SnSi7 [I-42m, tetragonal] | GFN1-xTB (tight binding) | lowest zone-center optical phonon frequency (negative if imaginary) 84.33 cm-1
Mg2SCl2 [R-3m, rhombohedral] | rev-vdW-DF2 | lowest zone-center optical phonon frequency (negative if imaginary) 98.17 cm-1
Cs3AgMoWO8 [P3m1] | PET-OMat-S (machine-learned potential) | lowest zone-center optical phonon frequency (negative if imaginary) 26.80 cm-1
Nb3W [Pm-3n] | r2SCAN | lowest zone-center optical phonon frequency (negative if imaginary) 97.05 cm-1
La2Ir2Ni [Immm, orthorhombic] | PBEsol | lowest zone-center optical phonon frequency (negative if imaginary) 63.19 cm-1
AuLiF6 [R-3, rhombohedral] | r2SCAN | lowest zone-center optical phonon frequency (negative if imaginary) 125.7 cm-1 | lattice thermal conductivity (κ_xx + κ_yy + κ_zz)/3 at 300 K 1.770 W/(m K) | lattice thermal conductivity κ_⊥ (normal to c) at 300 K 1.672 W/(m K) | c-axis lattice thermal conductivity at 300 K 1.966 W/(m K) | isotopically pure lattice thermal conductivity κ_pure at 300 K, averaged over x, y and z 1.771 W/(m K)
TeSe2 [C2, monoclinic], uniaxial strain ε = -0.8% along [010] | r2SCAN+D3(BJ) | lowest zone-center optical phonon frequency (negative if imaginary) 103.7 cm-1
InGa2BAs4 [R3m], -1.6% biaxial strain in the (0001) plane | r2SCAN | lowest zone-center optical phonon frequency (negative if imaginary) 42.01 cm-1
Ba2SrIn [P4mm, tetragonal] | PET-OMAD-S (machine-learned potential) | lowest zone-center optical phonon frequency (negative if imaginary) 39.45 cm-1
Pd5SnAs [P4/mmm, tetragonal] | PBEsol | lowest zone-center optical phonon frequency (negative if imaginary) 89.48 cm-1 | basal-plane ρ_e-ph at 300 K 20.04 micro-ohm cm | ρ_c (phonon-limited, 300 K) 16.79 micro-ohm cm | λ 0.304 | electron mean free path λ (300 K) 8.834 nm
BaAgAuF6 [C2, monoclinic] | SevenNet-0 (machine-learned potential) | lowest zone-center optical phonon frequency (negative if imaginary) 46.94 cm-1
Zr5Mo2 [I4/mmm, tetragonal] | PBEsol | lowest zone-center optical phonon frequency (negative if imaginary) 26.57 cm-1